At the r²SCAN level, intermetallic Y2CuAl3 [P63/mmc, hexagonal] shows an electric field gradient V_zz at Y of 3.75 ×10²¹ V/m², an electric field gradient asymmetry η at the yttrium nucleus of 0.00, an electric field gradient V_zz at Cu of 1.47 ×10²¹ V/m², an electric field gradient asymmetry η at the copper nucleus of 0.00, a Cu quadrupolar coupling magnitude of 7.81 MHz and a highest-frequency Cu NQR line of 3.91 MHz.
At the r²SCAN level, the palladium rhodium oxide PdRhO4 [P21/c, monoclinic] shows an electric field gradient V_zz at Rh of -8.19 ×10²¹ V/m² and an electric field gradient asymmetry η at the rhodium nucleus of 0.38.
According to r²SCAN+rVV10, C8H12BrN3O3S [P21, monoclinic] has an electric field gradient V_zz at S of -26.1 ×10²¹ V/m², an electric field gradient asymmetry η at the sulfur nucleus of 0.54, a S quadrupolar coupling magnitude of 43.9 MHz, a highest-frequency S NQR line of 23.0 MHz, an electric field gradient V_zz at Br of 3.88 ×10²¹ V/m² and an electric field gradient asymmetry η at the bromine nucleus of 0.65.
At the r²SCAN level, intermetallic La2AgAl2 [C2/m, monoclinic] shows an electric field gradient V_zz at Ag of 5.07 ×10²¹ V/m² and an electric field gradient asymmetry η at the silver nucleus of 0.67.
According to r²SCAN, Ca4SbSi [P4/mmm, tetragonal] has an electric field gradient V_zz at Ca of -0.99 ×10²¹ V/m², an electric field gradient asymmetry η at the calcium nucleus of 0.51, a Ca quadrupolar coupling magnitude of 0.972 MHz, a highest-frequency Ca NQR line of 0.203 MHz, an electric field gradient V_zz at Si of 0.33 ×10²¹ V/m² and an electric field gradient asymmetry η at the silicon nucleus of 0.00.
According to r²SCAN+rVV10, YBiS [P4/nmm] has an electric field gradient V_zz at Y of 2.89 ×10²¹ V/m², an electric field gradient asymmetry η at the yttrium nucleus of 0.00, an electric field gradient V_zz at Bi of -76.3 ×10²¹ V/m², an electric field gradient asymmetry η at the bismuth nucleus of 0.00, a Bi quadrupolar coupling magnitude of 779 MHz and a highest-frequency Bi NQR line of 130 MHz.
At the r²SCAN level, the niobium nickel silicide Nb2NiSi2 [Immm, orthorhombic] shows an electric field gradient V_zz at Nb of 3.65 ×10²¹ V/m², an electric field gradient asymmetry η at the niobium nucleus of 0.72, a Nb quadrupolar coupling magnitude of 28.2 MHz, a highest-frequency Nb NQR line of 4.50 MHz, an electric field gradient V_zz at Ni of -3.63 ×10²¹ V/m² and an electric field gradient asymmetry η at the nickel nucleus of 0.32.
At the r²SCAN+U level, the tin vanadium oxide SnVO2 [C2/m, monoclinic] shows an electric field gradient V_zz at Sn of 17.9 ×10²¹ V/m², an electric field gradient asymmetry η at the tin nucleus of 0.14, an electric field gradient V_zz at V of -7.49 ×10²¹ V/m², an electric field gradient asymmetry η at the vanadium nucleus of 0.55, a V quadrupolar coupling magnitude of 9.42 MHz and a highest-frequency V NQR line of 1.96 MHz.
At the r²SCAN level, alpha-silver gallium oxide shows an electric field gradient V_zz at O of 2.62 ×10²¹ V/m², an electric field gradient asymmetry η at the oxygen nucleus of 0.00, an O quadrupolar coupling magnitude of 1.62 MHz and a highest-frequency O NQR line of 0.487 MHz.
According to r²SCAN, the lanthanum nickel platinum antimonide La2Ni3PtSb4 [P-4m2, tetragonal] has an electric field gradient V_zz at La of 1.02 ×10²¹ V/m², an electric field gradient asymmetry η at the lanthanum nucleus of 0.13, a La quadrupolar coupling magnitude of 5.08 MHz and a highest-frequency La NQR line of 1.09 MHz.
According to r²SCAN, Ca2ClO4P [Pbcm, orthorhombic] has an electric field gradient V_zz at P of 0.78 ×10²¹ V/m², an electric field gradient asymmetry η at the phosphorus nucleus of 0.40, an electric field gradient V_zz at Cl of -4.32 ×10²¹ V/m², an electric field gradient asymmetry η at the chlorine nucleus of 0.24, a Cl quadrupolar coupling magnitude of 8.54 MHz and a highest-frequency Cl NQR line of 4.31 MHz.
At the r²SCAN+rVV10 level, C20H12F4N2 [P21/c, monoclinic] shows an electric field gradient V_zz at N of -9.48 ×10²¹ V/m², an electric field gradient asymmetry η at the nitrogen nucleus of 0.18, a N quadrupolar coupling magnitude of 4.68 MHz and a highest-frequency N NQR line of 3.73 MHz.
According to r²SCAN+rVV10, Ga2S2Te [Cc, monoclinic] has an electric field gradient V_zz at Te of -24.5 ×10²¹ V/m² and an electric field gradient asymmetry η at the tellurium nucleus of 0.26.
At the r²SCAN level, ZrTiCN [R3m] shows an electric field gradient V_zz at Zr of 0.02 ×10²¹ V/m², an electric field gradient V_zz at Ti of 0.02 ×10²¹ V/m², an electric field gradient V_zz at C of 0.07 ×10²¹ V/m², an electric field gradient asymmetry η at the carbon nucleus of 0.00, an electric field gradient V_zz at N of -0.30 ×10²¹ V/m² and an electric field gradient asymmetry η at the nitrogen nucleus of 0.00.
According to r²SCAN+U, the bismuth manganese oxide BiMn3O8 [P4332, cubic] has an electric field gradient V_zz at Bi of -37.9 ×10²¹ V/m², an electric field gradient asymmetry η at the bismuth nucleus of 0.00, a Bi quadrupolar coupling magnitude of 387 MHz, a highest-frequency Bi NQR line of 64.5 MHz, an electric field gradient V_zz at Mn of -1.74 ×10²¹ V/m² and an electric field gradient asymmetry η at the manganese nucleus of 0.18.
According to r²SCAN+rVV10, FrK2TaPo4 [I-42m] has an electric field gradient V_zz at Fr of -17.4 ×10²¹ V/m², an electric field gradient asymmetry η at the francium nucleus of 0.00, an electric field gradient V_zz at K of -2.03 ×10²¹ V/m², an electric field gradient asymmetry η at the potassium nucleus of 0.32, a K quadrupolar coupling magnitude of 2.96 MHz and a highest-frequency K NQR line of 1.51 MHz.
At the r²SCAN level, ordered Ga0.5Al0.5Se [I4/mcm, tetragonal] shows an electric field gradient V_zz at Ga of -0.67 ×10²¹ V/m², an electric field gradient asymmetry η at the gallium nucleus of 0.00, a Ga quadrupolar coupling magnitude of 2.77 MHz, a highest-frequency Ga NQR line of 1.39 MHz, an electric field gradient V_zz at Al of -0.63 ×10²¹ V/m² and an electric field gradient asymmetry η at the aluminum nucleus of 0.00.
According to r²SCAN+rVV10, the sodium indium tin selenide NaInSnSe4 [I-4, tetragonal] has an electric field gradient V_zz at Na of 0.75 ×10²¹ V/m², an electric field gradient asymmetry η at the sodium nucleus of 0.00, a Na quadrupolar coupling magnitude of 1.89 MHz, a highest-frequency Na NQR line of 0.943 MHz, an electric field gradient V_zz at In of 3.01 ×10²¹ V/m² and an electric field gradient asymmetry η at the indium nucleus of 0.00.
At the r²SCAN level, Ca3Na2O10Si3 [C2/c, monoclinic] shows an electric field gradient V_zz at Na of 1.26 ×10²¹ V/m², an electric field gradient asymmetry η at the sodium nucleus of 0.87, a Na quadrupolar coupling magnitude of 3.16 MHz and a highest-frequency Na NQR line of 1.77 MHz.
At the r²SCAN level, the sodium nickel sulfide NaNi4S2 [Cmmm, orthorhombic] shows an electric field gradient V_zz at Na of -0.24 ×10²¹ V/m², an electric field gradient asymmetry η at the sodium nucleus of 0.07, a Na quadrupolar coupling magnitude of 0.600 MHz, a highest-frequency Na NQR line of 0.300 MHz, an electric field gradient V_zz at S of -1.06 ×10²¹ V/m² and an electric field gradient asymmetry η at the sulfur nucleus of 0.02.
At the r²SCAN level, the calcium copper germanide Ca4Cu3Ge [Pmm2, orthorhombic] shows an electric field gradient V_zz at Ge of 7.68 ×10²¹ V/m², an electric field gradient asymmetry η at the germanium nucleus of 0.39, a Ge quadrupolar coupling magnitude of 36.4 MHz and a highest-frequency Ge NQR line of 5.99 MHz.
At the r²SCAN level, the titanium iridium zinc germanide TiIr4Zn2Ge [P4/mmm, tetragonal] shows an electric field gradient V_zz at Ti of 0.04 ×10²¹ V/m², an electric field gradient V_zz at Ge of -0.63 ×10²¹ V/m² and an electric field gradient asymmetry η at the germanium nucleus of 0.00.
According to r²SCAN, intermetallic Ta2RuPdSn2 [I-42d, tetragonal] has an electric field gradient V_zz at Ta of -9.25 ×10²¹ V/m², an electric field gradient asymmetry η at the tantalum nucleus of 0.82, a Ta quadrupolar coupling magnitude of 709 MHz, a highest-frequency Ta NQR line of 141 MHz, an electric field gradient V_zz at Ru of 1.15 ×10²¹ V/m² and an electric field gradient asymmetry η at the ruthenium nucleus of 0.00.
According to r²SCAN, NNiSiY [P4/nmm, tetragonal] has an electric field gradient V_zz at Si of -1.54 ×10²¹ V/m², an electric field gradient asymmetry η at the silicon nucleus of 0.00, an electric field gradient V_zz at N of -1.14 ×10²¹ V/m², an electric field gradient asymmetry η at the nitrogen nucleus of 0.00, a N quadrupolar coupling magnitude of 0.562 MHz and a highest-frequency N NQR line of 0.421 MHz.
At the r²SCAN level, intermetallic Y3ZnAl [Cmcm, orthorhombic] shows an electric field gradient V_zz at Al of -0.23 ×10²¹ V/m², an Al quadrupolar coupling magnitude of 0.798 MHz and a highest-frequency Al NQR line of 0.229 MHz.
At the r²SCAN level, Mg3Ni8In [R3m] shows an electric field gradient V_zz at In of 1.11 ×10²¹ V/m², an electric field gradient asymmetry η at the indium nucleus of 0.00, an In quadrupolar coupling magnitude of 20.7 MHz and a highest-frequency In NQR line of 3.45 MHz.
According to r²SCAN, silver carbonate [C2/c, monoclinic] has an electric field gradient V_zz at Ag of 8.55 ×10²¹ V/m², an electric field gradient asymmetry η at the silver nucleus of 0.64, an electric field gradient V_zz at C of 2.65 ×10²¹ V/m² and an electric field gradient asymmetry η at the carbon nucleus of 0.02.
According to r²SCAN, Ag2Au2Bi [C2/m] has an electric field gradient V_zz at Ag of 1.21 ×10²¹ V/m², an electric field gradient V_zz at Bi of -15.7 ×10²¹ V/m², an electric field gradient asymmetry η at the bismuth nucleus of 0.18, a Bi quadrupolar coupling magnitude of 160 MHz and a highest-frequency Bi NQR line of 26.6 MHz.
At the r²SCAN level, intermetallic SrIr2In2 [P21/m, monoclinic] shows an electric field gradient V_zz at Sr of 2.50 ×10²¹ V/m², an electric field gradient asymmetry η at the strontium nucleus of 0.52, a Sr quadrupolar coupling magnitude of 18.5 MHz and a highest-frequency Sr NQR line of 3.01 MHz.
At the r²SCAN level, the nickel cobalt palladium telluride NiCo2PdTe6 [R3, rhombohedral] shows an electric field gradient V_zz at Ni of 0.23 ×10²¹ V/m², an electric field gradient asymmetry η at the nickel nucleus of 0.00, a Ni quadrupolar coupling magnitude of 0.906 MHz, a highest-frequency Ni NQR line of 0.453 MHz, an electric field gradient V_zz at Pd of 0.98 ×10²¹ V/m² and an electric field gradient asymmetry η at the palladium nucleus of 0.00.
At the r²SCAN level, intermetallic SrIr4Sn6 [I-42m, tetragonal] shows an electric field gradient V_zz at Sr of 9.68 ×10²¹ V/m², an electric field gradient asymmetry η at the strontium nucleus of 0.00, a Sr quadrupolar coupling magnitude of 71.4 MHz and a highest-frequency Sr NQR line of 11.9 MHz.
According to r²SCAN+rVV10, In3Te [I4/mmm] has an electric field gradient V_zz at Te of -1.85 ×10²¹ V/m² and an electric field gradient asymmetry η at the tellurium nucleus of 0.00.